DFT results

Within DFT-r2SCAN, monoclinic F10 Hf2 Sr1 (space group C2/c, no. 15) is found to have an energy of formation of -4.12 eV per atom.

A Zr-on-Ta substitution in tetragonal Al2 Ru3 Ta1 (space group P4/mmm, no. 123) (substituted fraction x = 1/4) was studied in DFT-HSE06, where its density of states within about 0.4 eV of the Fermi level equals 0.272 states/eV per atom.

Within r2SCAN+SOC, tetragonal Al1 Hf1 Nb2 (space group P4/mmm, no. 123) (fixed TaNb2Al cell) is found to have a density of states within about 0.2 eV of the Fermi level of 0.890 states/eV per atom and a mean Fermi velocity of 3.219 10⁵ m/s.

TiNbFeCo (space group F-43m) was studied in DFT-r2SCAN, where its unscreened plasma energy of free electrons equals 3.94 eV, its lowest plasmon equals 16.37 eV, its sunlight absorbed by an opaque piece equals 43 %, its daylight through a 10 nm film equals 17 % and its mean interband ε2 from 800 to 2500 nm equals 30.